Calculated properties

| compound | space group | case | functional | remark | result |
|---|---|---|---|---|---|
| cubic RuCrSr2O6 | Fm-3m, No. 225 | transition: Curie | PBE force theorem | - | Curie-Weiss temperature by the force theorem -677 K |
| tetragonal PbSnSeTe | P4/mmm, No. 123 | - | r2SCAN | - | lattice constant a 4.466 Å; lattice constant c 6.278 Å; density 7.062 g/cm³; mean distance to the nearest neighbour 3.139 Å; mean distance from Te to its 6 nearest neighbours 3.151 Å |
| tetragonal AgLuS2 | I4_1md, No. 109 | - | HSE06 | - | calculated band gap 1.91 eV |
| orthorhombic BaCsF3 | Cmcm, No. 63 | - | r2SCAN | without LO-TO splitting | highest zone-center phonon frequency 345 cm⁻¹ |